Calculated properties

According to r2SCAN+D4, Ta₂Te (#129) has a total spin moment of 0.00 μB/formula unit. According to vdW-DF2, Cu₃Mg(OH)₆Cl₂ (#164) has a net magnetic moment of 1.00 μB per formula unit. At the WC level, MnRhTe (#216) shows a total magnetic moment per formula unit of 4.01 μB. At the r2SCAN level, AgAlSeS (P3m1) shows a total spin moment per formula unit of 0.00 μB. According to HSE06, bismuth copper oxytelluride (BiCuOTe) (#129) has a net magnetic moment per f.u. of 0.00 Bohr magnetons. According to r2SCAN, SrNiMnGe₂ (#119) has a total magnetic moment of 3.26 μB per formula unit. According to r2SCAN, La₁₂ScPd₁₁AgSn₁₁ (#38) has a total magnetic moment of 0.49 μB/formula unit. At the AM05 level, CoPtB (#46) (remark: another spin order may be lower) shows a net magnetic moment of 0.58 μB per formula unit. At the r2SCAN level, alpha-rhenium dioxide shows a total spin moment per formula unit of 0.00 μB. According to r2SCAN, Mg₆PtO₈ (#225) has a net moment per formula unit of 0.00 μB. According to r2SCAN+rVV10, Cs2TlSbI6 (Fm-3m) has a magnetic moment of 0.00 μB/formula unit. According to r2SCAN+rVV10, Cs2PbF6 (P-3m1) has a magnetic moment per formula unit of 0.00 μB. According to r2SCAN, VGa₂ (#141) has a magnetic moment of 0.00 μB/formula unit. At the r2SCAN level, LiN (#47) shows a total magnetic moment per formula unit of 0.00 μB. According to r2SCAN, AlRhO3 (R3m) has a magnetic moment of 0.00 μB/formula unit. According to r2SCAN+rVV10, CaP2O6 (C2/c) has a magnetic moment per formula unit of 0.00 μB. According to WC, Sc4HfTiIn6 (I4/mmm) has a net magnetic moment of 0.00 μB per formula unit. At the LDA level, NiPtO₃ (#148) shows a net moment per formula unit of 0.00 μB. At the vdW-DF-cx level, In₂MoS₂ (#194) shows a magnetic moment of 0.00 μB per formula unit. At the LDA level, Co₁₁Pb₄Si (#221) (remark: another spin order may be lower) shows a magnetic moment of 11.02 μB/formula unit. At the r2SCAN level, half-Heusler lithium zinc phosphide shows a net magnetic moment per f.u. of 0.00 Bohr magnetons. At the PBEsol level, NiFe (Pmmn) shows a net magnetic moment per f.u. of 3.14 Bohr magnetons. At the r2SCAN level, Rb3Cu2PdF9 (P-3m1) shows a magnetic moment of 0.00 μB per formula unit. At the LDA level, infinite-layer SrNiO₂ shows a total spin moment per formula unit of 0.46 μB. According to r2SCAN+U, AgNiCoF6 (C2/c) has a net moment per formula unit of 0.00 μB. At the optB86b-vdW level, Sr₂CoO₂Cl₂ (#139) (remark: other calculations of this phase find no net moment) shows a net moment of 2.23 μB/formula unit. According to r2SCAN+rVV10, BaCuGeO (#129) (remark: the magnetic order is undecided) has a net magnetic moment of 0.3 μB/formula unit. According to r2SCAN, CrAu₃ (#221) has a total spin moment of 4.62 μB/formula unit. According to r2SCAN+rVV10, K2Pb(SeO4)2 (R-3m) has a magnetic moment of 0.00 μB per formula unit. According to r2SCAN, Hf₂Cr₄Al₃C₃ (#15) has a magnetic moment of 0.00 μB per formula unit. According to r2SCAN+rVV10, FeNi₉Cu₂ (#123) has a net moment of 8.70 μB/formula unit. At the r2SCAN+U level, rutile TiO2 (P42/mnm) shows a total magnetic moment per formula unit of 0.00 μB.